DFT results

Task: estimate the r2SCAN+rVV10 result for Br4 Nb1 O1 Tl1 (space group C2, No. 5).
Answer: isochoric heat capacity (50 K) 82.6 J/(mol K), isochoric heat capacity (100 K) 124.6 J/(mol K), isochoric heat capacity (200 K) 152.6 J/(mol K), isochoric heat capacity (298 K) 161.7 J/(mol K), isochoric heat capacity (600 K) 170.8 J/(mol K) and isochoric heat capacity (1000 K) 172.9 J/(mol K)

Q: What does r2SCAN meta-GGA give for K2Cu3P4O12F4 (space group P21/c)?
A: The isochoric heat capacity (50 K) is 100 J/(mol K), the isochoric heat capacity (100 K) is 215 J/(mol K), the isochoric heat capacity (200 K) is 352 J/(mol K), the isochoric heat capacity (298 K) is 435 J/(mol K), the isochoric heat capacity (600 K) is 550 J/(mol K) and the isochoric heat capacity (1000 K) is 592 J/(mol K).

Task: estimate the r2SCAN meta-GGA result for intermetallic Ba4Al5 (space group P63/mmc, No. 194).
Answer: isochoric heat capacity (50 K) 91.8 J/(mol K), isochoric heat capacity (100 K) 157.5 J/(mol K), isochoric heat capacity (200 K) 201.6 J/(mol K), isochoric heat capacity (298 K) 213.3 J/(mol K), isochoric heat capacity (600 K) 221.4 J/(mol K) and isochoric heat capacity (1000 K) 223.2 J/(mol K)

Q: What does r2SCAN meta-GGA give for CuAl2-type iron digermanide (FeGe2)?
A: The isochoric heat capacity (50 K) is 17.4 J/(mol K), the isochoric heat capacity (100 K) is 45.6 J/(mol K), the isochoric heat capacity (200 K) is 65.1 J/(mol K), the isochoric heat capacity (298 K) is 70.2 J/(mol K), the isochoric heat capacity (600 K) is 73.5 J/(mol K) and the isochoric heat capacity (1000 K) is 74.4 J/(mol K).

Task: estimate the r2SCAN+rVV10 result for xilingolite (Pb3Bi2S6).
Answer: isochoric heat capacity (50 K) 122 J/(mol K), isochoric heat capacity (100 K) 200 J/(mol K), isochoric heat capacity (200 K) 250 J/(mol K), isochoric heat capacity (298 K) 263 J/(mol K), isochoric heat capacity (600 K) 272 J/(mol K) and isochoric heat capacity (1000 K) 273 J/(mol K)

Task: estimate the r2SCAN meta-GGA result for Sc2Zr5O13 (space group R3).
Answer: isochoric heat capacity (50 K) 40 J/(mol K), isochoric heat capacity (100 K) 136 J/(mol K), isochoric heat capacity (200 K) 294 J/(mol K), isochoric heat capacity (298 K) 378 J/(mol K), isochoric heat capacity (600 K) 462 J/(mol K) and isochoric heat capacity (1000 K) 484 J/(mol K)

Task: estimate the r2SCAN+rVV10 result for Cl2 O1 Ru1 (space group Immm, No. 71).
Answer: isochoric heat capacity (50 K) 14.4 J/(mol K), isochoric heat capacity (100 K) 40.4 J/(mol K), isochoric heat capacity (200 K) 70.8 J/(mol K), isochoric heat capacity (298 K) 83.2 J/(mol K), isochoric heat capacity (600 K) 94.4 J/(mol K) and isochoric heat capacity (1000 K) 97.6 J/(mol K)

Task: estimate the r2SCAN+rVV10 result for SrCaAgBi (space group F-43m).
Answer: isochoric heat capacity (50 K) 60.4 J/(mol K), isochoric heat capacity (100 K) 85.6 J/(mol K), isochoric heat capacity (200 K) 95.6 J/(mol K), isochoric heat capacity (298 K) 98.0 J/(mol K), isochoric heat capacity (600 K) 99.2 J/(mol K) and isochoric heat capacity (1000 K) 99.6 J/(mol K)